DFT results

InV2Nb (#123) was studied in r2SCAN, where its partial DOS of Nb 4d states at EF per eV and Nb atom equals 0.51, its partial DOS of V 3d states at EF per eV and V atom equals 0.49, its partial DOS of In 5s states at EF per eV and In atom equals 0.031 and its partial DOS of In 5p states at EF per eV and In atom equals 0.13. AlRhSc (#62) was studied in r2SCAN, where its partial DOS of Sc 3d states at EF per eV and Sc atom equals 0.69, its partial DOS of Rh 4d states at EF per eV and Rh atom equals 0.32 and its partial DOS of Al 3p states at EF per eV and Al atom equals 0.51. BiCu2La5 (#140) was studied in r2SCAN, where its partial DOS of La 5d states at EF per eV and La atom equals 1.04, its partial DOS of La 4f states at EF per eV and La atom equals 0.11, its partial DOS of Cu 3d states at EF per eV and Cu atom equals 0.12, its partial DOS of Bi 6s states at EF per eV and Bi atom equals 0.026 and its partial DOS of Bi 6p states at EF per eV and Bi atom equals 0.16. Sr3Ag11 (Immm) was studied in r2SCAN, where its partial DOS of Sr 4d states at EF per eV and Sr atom equals 0.44 and its partial DOS of Ag 4d states at EF per eV and Ag atom equals 0.030. PtIrY2C (#123) was studied in r2SCAN, where its partial DOS of Y 4d states at EF per eV and Y atom equals 0.35, its partial DOS of Ir 5d states at EF per eV and Ir atom equals 0.35, its partial DOS of Pt 5d states at EF per eV and Pt atom equals 0.25 and its partial DOS of C 2p states at EF per eV and C atom equals 0.18. Within r2SCAN, In2Sr8Ge (#12) is found to have a partial DOS of Sr 4d states at EF per eV and Sr atom of 0.33, a partial DOS of In 5s states at EF per eV and In atom of 0.016, a partial DOS of In 5p states at EF per eV and In atom of 0.18, a partial DOS of Ge 4s states at EF per eV and Ge atom of 0.017 and a partial DOS of Ge 4p states at EF per eV and Ge atom of 0.17. Within r2SCAN, AgCuLa6 (#139) is found to have a partial DOS of La 5d states at EF per eV and La atom of 0.92, a partial DOS of La 4f states at EF per eV and La atom of 0.11, a partial DOS of Cu 3d states at EF per eV and Cu atom of 0.091 and a partial DOS of Ag 4d states at EF per eV and Ag atom of 0.056. AgYLaCa (#99) was studied in r2SCAN, where its partial DOS of Ca 3d states at EF per eV and Ca atom equals 0.52, its partial DOS of La 5d states at EF per eV and La atom equals 1.25, its partial DOS of La 4f states at EF per eV and La atom equals 0.090, its partial DOS of Y 4d states at EF per eV and Y atom equals 0.87 and its partial DOS of Ag 4d states at EF per eV and Ag atom equals 0.053. Zn2CoLa8 (#12) was studied in r2SCAN, where its partial DOS of La 5d states at EF per eV and La atom equals 0.90, its partial DOS of La 4f states at EF per eV and La atom equals 0.11, its partial DOS of Co 3d states at EF per eV and Co atom equals 0.43 and its partial DOS of Zn 3d states at EF per eV and Zn atom equals 0.017. Within r2SCAN+rVV10, Ba9Sb3N2 (P-3m1) is found to have a partial DOS of Ba 5d states at EF per eV and Ba atom of 0.68, a partial DOS of Sb 5s states at EF per eV and Sb atom of 0.007, a partial DOS of Sb 5p states at EF per eV and Sb atom of 0.073 and a partial DOS of N 2p states at EF per eV and N atom of 0.014. Within r2SCAN, Sr5Bi3O12 (P-1) is found to have a partial DOS of Sr 4d states at EF per eV and Sr atom of 0.013, a partial DOS of Bi 6s states at EF per eV and Bi atom of 0.21, a partial DOS of Bi 6p states at EF per eV and Bi atom of 0.032 and a partial DOS of O 2p states at EF per eV and O atom of 0.16. Within r2SCAN, Al9Ir3Y2 (#63) is found to have a partial DOS of Y 4d states at EF per eV and Y atom of 0.60, a partial DOS of Ir 5d states at EF per eV and Ir atom of 0.28 and a partial DOS of Al 3p states at EF per eV and Al atom of 0.20.